With DFT-HSE06, we obtain for a P-on-Ga antisite in tetragonal Ga2SbP (I-42d, no. 122) a (+/2+) thermodynamic transition level above the valence band edge of 0.56 eV, a (+/2+) thermodynamic transition level below the conduction band edge of 1.04 eV, a (0/+) thermodynamic transition level above the valence band edge of 0.79 eV, a (0/+) thermodynamic transition level below the conduction band edge of 0.81 eV, a (−/0) thermodynamic transition level above the valence band edge of 1.42 eV and a (−/0) thermodynamic transition level below the conduction band edge of 0.18 eV. Calculations on n-type conduction in bulk Janus 2H-molybdenum sulfide selenide with r2SCAN with spin–orbit coupling (remark: The undoped crystal's own electrons and holes change the coefficient by 10 μV/K or more up to 10¹⁸ per cm³ at 900 K, and the second set's often at heavier doping and lower temperature too. Those values hang on the gap, and on giving electrons and holes the same relaxation time. r2SCAN usually makes a gap too narrow. HSE06 gives these bands a gap of 1.35 eV) yield a Seebeck coefficient at 300 K and a carrier concentration of 1e+18 cm⁻³ of -595 uV/K, a Seebeck coefficient at 300 K and a carrier concentration of 1e+19 cm⁻³ of -398 uV/K, a Seebeck coefficient at 300 K and a carrier concentration of 1e+20 cm⁻³ of -213 uV/K and a Seebeck coefficient at 300 K and a carrier concentration of 1e+21 cm⁻³ of -88 uV/K. With DFT-r2SCAN, we obtain for rhombohedral Ca2BN2Br (R-3m, no. 166) a principal component of the electric field gradient at the calcium site of 4.64 ×10²¹ V/m², an asymmetry parameter of the electric field gradient at Ca of 0.00, a magnitude of the Ca quadrupole coupling constant of 4.58 MHz, a highest zero-field quadrupole resonance frequency of the Ca nuclei of 0.981 MHz, a principal component of the electric field gradient at the boron site of -3.63 ×10²¹ V/m² and an asymmetry parameter of the electric field gradient at B of 0.00. Calculations on substitutional Co on the Cu site in 3R-copper(I) aluminate (1 in 16) with MS1 (remark: doubtful: it includes the strain energy of another functional's geometry) yield a substitution energy E_sub of 0.11 eV. With r2SCAN shifted to the HSE06 gap, we obtain for triclinic Rb2IClF6 (P1, no. 1) a n(589 nm) at 25° from the a axis of 1.60, a n(589 nm) at 27° from c of 1.63 and a refractive index at 589 nm in a direction 45° from the b axis of 1.69. Calculations on SnGe2Pb2 (Imm2) with r2SCAN+SOC yield a DOS within ~0.2 eV of EF of 0.149 states/eV per atom. Calculations on tetragonal La2MgZn3Ge4 (P-4m2, no. 115) with DFT-r2SCAN yield a formation energy of -0.53 eV/atom. With r2SCAN with HSE06 band edges, we obtain for substitutional C on the O site in huanzalaite (magnesium tungsten oxide) (site 4g at 0.28 0.39 0.06) (remark: further charges may be stable) a (2+/4+) thermodynamic transition level above the valence band edge of 2.26 eV and a (2+/4+) thermodynamic transition level below the conduction band edge of 2.58 eV. Calculations on a neutral Mn-on-Ta antisite in tetragonal TaVMn2Ir2Al2 (P-4m2, no. 115) (32-atom cell) with SCAN+rVV10 (remark: doubtful: the run may have ended in a false, metastable or unconverged electronic or spin state) yield a DOS within ~0.4 eV of EF of 0.391 states/eV per atom, a spin polarization near the Fermi level of -40.43 %, a total magnetic moment per cell of 7.969 μ_B and a largest local magnetic moment (spin contribution) of 3.727 μ_B. Calculations on electrons in Ba(BF4)2 (C2/m) with HSE06 with spin–orbit coupling yield a Seebeck coefficient at 300 K and a carrier concentration of 1e+18 cm⁻³ of -485 uV/K, a Seebeck coefficient at 300 K and a carrier concentration of 1e+19 cm⁻³ of -290 uV/K, a Seebeck coefficient at 300 K and a carrier concentration of 1e+20 cm⁻³ of -120 uV/K and a Seebeck coefficient at 300 K and a carrier concentration of 1e+21 cm⁻³ of -40 uV/K. Calculations on tetragonal Co2NiGa4 (I4/mmm, no. 139) with DFT-r2SCAN yield a nearest-neighbour bond length d(Co–Ga) of 2.46 Å and a nearest-neighbour bond length d(Ni–Ga) of 2.46 Å. Calculations on PdCu5 (Cmmm) with DFT-r2SCAN yield a second-order elastic constant C44 of 88.4 GPa, a second-order elastic constant C55 of 84.2 GPa and a second-order elastic constant C66 of 85.5 GPa. With HSE06 with spin–orbit coupling, we obtain for n-type conduction in tetragonal AgAlSiS4 (I-4, no. 82) a Seebeck coefficient at 900 K and a carrier concentration of 1e+18 cm⁻³ of -647 uV/K, a Seebeck coefficient at 900 K and a carrier concentration of 1e+19 cm⁻³ of -451 uV/K, a Seebeck coefficient at 900 K and a carrier concentration of 1e+20 cm⁻³ of -271 uV/K and a Seebeck coefficient at 900 K and a carrier concentration of 1e+21 cm⁻³ of -128 uV/K. Calculations on p-type transport in rhombohedral potassium lead sulfate (R-3m, no. 166) with r2SCAN with spin–orbit coupling yield a maximum PF/τ at 300 K of 16 ×10¹⁰ W/(m K² s), a maximum PF/τ at 600 K of 22 ×10¹⁰ W/(m K² s) and a maximum PF/τ at 900 K of 23 ×10¹⁰ W/(m K² s). With r2SCAN with spin–orbit coupling, we obtain for electrons in Ag3SbS4 (Pmn21) (remark: The undoped crystal's own electrons and holes change the coefficient by 10 μV/K or more up to 10¹⁸ per cm³ at 900 K, and the second set's often at heavier doping and lower temperature too. Those values hang on the gap, and on giving electrons and holes the same relaxation time. r2SCAN usually makes a gap too narrow. HSE06 gives these bands a gap of 1.20 eV) a Seebeck coefficient at 900 K and a carrier concentration of 1e+18 cm⁻³ of -251 uV/K, a Seebeck coefficient at 900 K and a carrier concentration of 1e+19 cm⁻³ of -209 uV/K and a Seebeck coefficient at 900 K and a carrier concentration of 1e+20 cm⁻³ of -88 uV/K. Calculations on hexagonal WMoTe2S2 (P-6m2, no. 187) with r2SCAN+rVV10 yield a principal component of the electric field gradient at the tellurium site of -19.6 ×10²¹ V/m², an asymmetry parameter of the electric field gradient at Te of 0.00, a principal component of the electric field gradient at the sulfur site of -6.01 ×10²¹ V/m², an asymmetry parameter of the electric field gradient at S of 0.00, a magnitude of the S quadrupole coupling constant of 10.1 MHz and a highest zero-field quadrupole resonance frequency of the S nuclei of 5.04 MHz. With DFT-r2SCAN, we obtain for orthorhombic HfCoIr (Imma, no. 74) a volume per atom of 15.2 Å³ per atom. With DFT-r2SCAN, we obtain for trigonal Zr2Ni3Si4 (P-3m1, no. 164) a volume per atom of 15.4 Å³ per atom. Calculations on rhombohedral CsY6Ni4Bi5Te2 (R-3m, no. 166) with r2SCAN+rVV10 yield a volume per atom of 26.9 Å³ per atom. With DFT-HSE06, we obtain for tetragonal PtRhSnO6 (P42nm, no. 102) a calculated min. direct gap of 1.49 eV. With DFT-HSE06, we obtain for tetragonal thallium indium diselenide (I4/mcm, no. 140) a calculated VBM–CBM gap of 1.10 eV. When it is measured, the band gap is 1.1 eV. Calculations on monoclinic SrAgBiSe3 (P21/m, no. 11) with vdW-DF3-opt1 yield a calculated VBM–CBM gap of 0.76 eV. Calculations on interstitial H in PtSnSe (Pca21) (in the growth that favours it most) with r2SCAN with HSE06 band edges yield a defect formation energy with EF halfway between the VBM and CBM of 1.36 eV. With DFT-r2SCAN, we obtain for hexagonal W2Mn3Si (P63/mmc, no. 194) a principal component of the electric field gradient at the silicon site of -4.25 ×10²¹ V/m² and an asymmetry parameter of the electric field gradient at Si of 0.00.